Computed values

| Formula | Symmetry | experimental value | Functional | Result |
|---|---|---|---|---|
| Ca$_5$Pa$_3$N$_8$ | R$\bar{3}$m | - | r2SCAN | energy above the convex hull 43 meV atom⁻¹; E$_{coh}$ per atom 5.88 eV/atom; D(E$_F$) 0.47 per eV per atom; γ$_{band}$ 17.6 mJ/(mol K²); crystal density 6.80 g/cm^3; formation enthalpy with spin-orbit coupling -1.659 eV/atom |
| W2Co3Si | P63/mmc | - | r2SCAN | energy above the convex hull 24 meV atom⁻¹; E$_{coh}$ per atom 5.97 eV/atom; D(E$_F$) 0.88 per eV per atom; γ$_{band}$ 12.42 mJ/(mol K²); crystal density 13.4 g/cm^3; formation enthalpy with spin-orbit coupling -0.159 eV/atom |
| D023 Cu$_3$Zn | - | - | r2SCAN | energy above the convex hull 0.0 meV atom⁻¹; E$_{coh}$ per atom 3.37 eV/atom; D(E$_F$) 0.24 per eV per atom; γ$_{band}$ 2.24 mJ/(mol K²); crystal density 8.93 g/cm^3 |
| Pd$_4$PtCu$_5$ | P4/mmm | - | r2SCAN | energy above the convex hull 10 meV atom⁻¹; E$_{coh}$ per atom 4.28 eV/atom; D(E$_F$) 0.68 per eV per atom; γ$_{band}$ 16.0 mJ/(mol K²); crystal density 11.76 g/cm^3; formation enthalpy with spin-orbit coupling -0.123 eV/atom |
| RhPt$_2$Zn$_3$ | P4/mmm | - | r2SCAN | energy above the convex hull 22 meV atom⁻¹; E$_{coh}$ per atom 4.11 eV/atom; D(E$_F$) 0.20 per eV per atom; γ$_{band}$ 2.88 mJ/(mol K²); crystal density 13.83 g/cm^3; formation enthalpy with spin-orbit coupling -0.553 eV/atom |
| Y$_5$Ni$_2$Pt | I4/mcm | - | r2SCAN | energy above the convex hull 34 meV atom⁻¹; E$_{coh}$ per atom 4.98 eV/atom; D(E$_F$) 1.00 per eV per atom; γ$_{band}$ 18.96 mJ/(mol K²); crystal density 6.79 g/cm^3; formation enthalpy with spin-orbit coupling -0.532 eV/atom |
| PbHgO | P4/nmm | - | r2SCAN+rVV10 | energy above the convex hull 30 meV atom⁻¹; E$_{coh}$ per atom 3.05 eV/atom; D(E$_F$) 0.05 per eV per atom; γ$_{band}$ 0.33 mJ/(mol K²); crystal density 10.32 g/cm^3; formation enthalpy with spin-orbit coupling -0.719 eV/atom |
| NaIn | Fd$\bar{3}$m | density 4.7 g/cm³ (B32) | r2SCAN | energy above the convex hull 0.0 meV atom⁻¹; E$_{coh}$ per atom 1.99 eV/atom; D(E$_F$) 0.14 per eV per atom; γ$_{band}$ 0.66 mJ/(mol K²); crystal density 4.66 g/cm^3 |
| SrCa$_3$Zn$_8$ | P3m1 | - | r2SCAN | energy above the convex hull 37 meV atom⁻¹; E$_{coh}$ per atom 1.91 eV/atom; D(E$_F$) 0.43 per eV per atom; γ$_{band}$ 12.1 mJ/(mol K²); crystal density 5.02 g/cm^3 |
| CuHf$_4$S$_8$ | F$\bar{4}$3m | - | r2SCAN | energy above the convex hull 14 meV atom⁻¹; E$_{coh}$ per atom 5.73 eV/atom; D(E$_F$) 0.25 per eV per atom; γ$_{band}$ 7.7 mJ/(mol K²); crystal density 6.24 g/cm^3; formation enthalpy with spin-orbit coupling -1.648 eV/atom |
| Sr$_2$Pd$_3$PtSb$_4$ | P$\bar{4}$m2 | - | r2SCAN | energy above the convex hull 12 meV atom⁻¹; E$_{coh}$ per atom 4.00 eV/atom; D(E$_F$) 0.41 per eV per atom; γ$_{band}$ 9.6 mJ/(mol K²); crystal density 8.33 g/cm^3; formation enthalpy with spin-orbit coupling -0.814 eV/atom |
| SrIrCl$_6$ | C2/c | - | r2SCAN+rVV10 | energy above the convex hull 0.0 meV atom⁻¹; E$_{coh}$ per atom 3.70 eV/atom; D(E$_F$) 0.43 per eV per atom; γ$_{band}$ 8.08 mJ/(mol K²); crystal density 4.21 g/cm^3; formation enthalpy with spin-orbit coupling -1.541 eV/atom |
| TiCo$_2$Ir | P4/mmm | - | r2SCAN | energy above the convex hull 77 meV atom⁻¹; E$_{coh}$ per atom 5.72 eV/atom; D(E$_F$) 0.65 per eV per atom; γ$_{band}$ 6.08 mJ/(mol K²); crystal density 11.63 g/cm^3; formation enthalpy with spin-orbit coupling -0.398 eV/atom |
| Cs2RbAgBr5 | Cmc21 | - | r2SCAN+rVV10 | energy above the convex hull 63 meV atom⁻¹; E$_{coh}$ per atom 2.89 eV/atom; D(E$_F$) 0.25 per eV per atom; γ$_{band}$ 5.22 mJ/(mol K²); crystal density 4.34 g/cm^3 |
| Ba$_2$MgAlTe$_5$ | Cmc2$_1$ | - | r2SCAN+rVV10 | energy above the convex hull 96 meV atom⁻¹; E$_{coh}$ per atom 3.76 eV/atom; D(E$_F$) 0.50 per eV per atom; γ$_{band}$ 10.62 mJ/(mol K²); crystal density 5.21 g/cm^3; formation enthalpy with spin-orbit coupling -1.262 eV/atom |
| Mn$_4$CuZnC$_2$ | P$\bar{6}$m2 | - | r2SCAN | energy above the convex hull 75 meV atom⁻¹; E$_{coh}$ per atom 4.21 eV/atom; D(E$_F$) 0.34 per eV per atom; γ$_{band}$ 6.48 mJ/(mol K²); crystal density 6.96 g/cm^3 |
| La$_5$Mg$_3$ | P4/mmm | - | r2SCAN | energy above the convex hull 9 meV atom⁻¹; E$_{coh}$ per atom 3.19 eV/atom; D(E$_F$) 0.89 per eV per atom; γ$_{band}$ 16.72 mJ/(mol K²); crystal density 4.77 g/cm^3 |
| Mg3Pd4Ga7 | C2/m | - | r2SCAN | energy above the convex hull 55 meV atom⁻¹; E$_{coh}$ per atom 3.41 eV/atom; D(E$_F$) 0.29 per eV per atom; γ$_{band}$ 9.7 mJ/(mol K²); crystal density 6.84 g/cm^3 |
| Y$_3$Cu$_4$Si$_4$ | Immm | - | r2SCAN | energy above the convex hull 0.0 meV atom⁻¹; E$_{coh}$ per atom 4.93 eV/atom; D(E$_F$) 0.42 per eV per atom; γ$_{band}$ 10.9 mJ/(mol K²); crystal density 5.54 g/cm^3 |
| Y$_3$UZr$_2$N$_6$ | C2/m | - | r2SCAN | energy above the convex hull 19 meV atom⁻¹; E$_{coh}$ per atom 6.72 eV/atom; D(E$_F$) 0.33 per eV per atom; γ$_{band}$ 9.5 mJ/(mol K²); crystal density 7.84 g/cm^3; formation enthalpy with spin-orbit coupling -1.907 eV/atom |
| HfNbV | Imma | - | r2SCAN | energy above the convex hull 66 meV atom⁻¹; E$_{coh}$ per atom 5.79 eV/atom; D(E$_F$) 1.23 per eV per atom; γ$_{band}$ 8.70 mJ/(mol K²); crystal density 9.76 g/cm^3; formation enthalpy with spin-orbit coupling 0.031 eV/atom |
| La2Ni3IrSn4 | P-4m2 | - | r2SCAN | energy above the convex hull 19 meV atom⁻¹; E$_{coh}$ per atom 4.79 eV/atom; D(E$_F$) 0.53 per eV per atom; γ$_{band}$ 12.4 mJ/(mol K²); crystal density 8.99 g/cm^3; formation enthalpy with spin-orbit coupling -0.590 eV/atom |
| NaUTiS4 | Imma | - | r2SCAN | energy above the convex hull 64 meV atom⁻¹; E$_{coh}$ per atom 4.95 eV/atom; D(E$_F$) 0.46 per eV per atom; γ$_{band}$ 7.63 mJ/(mol K²); crystal density 4.42 g/cm^3; formation enthalpy with spin-orbit coupling -1.655 eV/atom |
| Mg$_2$Pd$_8$Ga | C2/m | - | r2SCAN | energy above the convex hull 39 meV atom⁻¹; E$_{coh}$ per atom 4.04 eV/atom; D(E$_F$) 0.30 per eV per atom; γ$_{band}$ 7.9 mJ/(mol K²); crystal density 9.70 g/cm^3 |